Calculated properties

Formula & Space group & Method & C$_p$(300 K) from r2SCAN [J/(mol K)] \\
\hline
CaO$_2$V & No. 166 & r2SCAN, quasi-harmonic to first order, at constant pressure, with the electrons' part, if any & 81.6 \\